Computed values

CoGe<sub>4</sub>Pt<sub>3</sub>Zr<sub>4</sub> (Pm, no. 6)
functional: r2SCAN
mean distance between the cobalt site and the 12 closest atoms: 2.816 Å